* KNaSi2O5 (space group P21/c), at 600 K: r²SCAN phonon thermal conductivity (κ_ph) 1.4 W m-1 K-1, lattice thermal conductivity κ_l in the absence of isotopic disorder 1.4 W m-1 K-1, polycrystalline lattice thermal conductivity (100 nm grain size) 1.4 W m-1 K-1, thermal diffusivity of the lattice 0.53 mm²/s, isochoric heat capacity per unit volume 2.69 MJ/(m³ K), heat-capacity-weighted anharmonic phonon linewidth as a percentage of frequency 6.6
* HoHO (holmium hydride oxide) (space group F-43m), at 600 kelvin: r²SCAN phonon thermal conductivity (κ_ph) 14 W m-1 K-1, lattice thermal conductivity κ_l in the absence of isotopic disorder 14 W m-1 K-1, polycrystalline lattice thermal conductivity (100 nm grain size) 9.0 W m-1 K-1, thermal diffusivity of the lattice 4.9 mm²/s, isochoric heat capacity per unit volume 2.86 MJ/(m³ K), heat-capacity-weighted anharmonic phonon linewidth as a percentage of frequency 2.6